First-principles data

Q: What does DFT-HSE06 give for tetragonal Pt2HfB2 [I4/mmm]?
A: The unit cell volume is 124.6 Å³ and the number of atoms in the cell is 10.

Task: estimate the PET-MAD-S 1.6 (machine-learned potential) result for rhombohedral Al7Hg2Y3 [R-3m].
Answer: unit cell volume (hexagonal axes, 36 atoms) 724.9 Å³

Q: What does revPBE give for monoclinic K2SiO3 [P21/c] (remark: it relaxed far from the starting structure)?
A: The volume of the conventional unit cell is 1347 Å³ and the number of atoms in the cell is 72.

Q: What does DFT-r2SCAN give for KNbF6 [P-31c]?
A: The unit-cell volume is 345.8 Å³ and the number of atoms in the cell is 16.

Q: What does DFT (LDA) give for hexagonal TaMo2NbS8 [P-6m2]?
A: The volume of the conventional unit cell is 208.9 Å³, the number of formula units Z is 1 and the volume per atom is 17.41 Å³.

Task: estimate the optB88-vdW result for orthorhombic C2Si3 [Imm2] (remark: doubtful: it relaxed to a cell whose proportions differ from the given one's by over 8%).
Answer: cell volume V 248.6 Å³ and number of atoms in the cell 20

Q: What does PET-MAD-S 1.6 (machine-learned potential) give for simple cubic Sn?
A: The unit cell volume is 28.61 Å³ and the number of atoms in the cell is 1.

Task: estimate the DFT-PBEsol result for AgCuNiSn [Pm].
Answer: cell volume 118.5 Å³ and number of atoms in the cell 8

Task: estimate the DFT-r2SCAN result for orthorhombic Ti2Si3 [Fdd2].
Answer: cell volume V 562.0 Å³ and number of atoms in the cell 40

Task: estimate the MS-B86bl result for rhombohedral AlCo3Zr2 [R-3m].
Answer: conventional cell volume (hexagonal axes, 18 atoms) 255.1 Å³ and volume per atom 14.17 Å³

Q: What does MACE-MPA-0+D3(BJ) (machine-learned potential) give for tetragonal Hg4CdTe5 [I-4m2]?
A: The unit-cell volume (20 atoms) is 706.5 Å³.

Q: What does r2SCAN+rVV10 give for Tl4SrV2O8 [R-3m]?
A: The cell volume (hexagonal axes) is 785.7 Å³, the number of atoms in the cell is 45 and the volume per atom is 17.46 Å³.

Q: What does DFT-r2SCAN give for trigonal Ta2MgSr3O9 [P-3m1]?
A: The cell volume V is 192.6 Å³ and the number of formula units Z is 1.

Q: What does DFT-r2SCAN give for HgCd3S2Se2 [Pmm2]?
A: The volume of the conventional unit cell is 218.6 Å³, the number of atoms in the cell is 8 and the volume per atom is 27.32 Å³.

Q: What does DFT-r2SCAN give for cubic CoGe2 [Fm-3m]?
A: The cell volume V is 175.7 Å³ and the number of atoms in the cell is 12.

Task: estimate the PET-OMat-S (machine-learned potential) result for tetragonal Ru2NbZr [P4/mmm].
Answer: unit cell volume 66.98 Å³ and number of atoms in the cell 4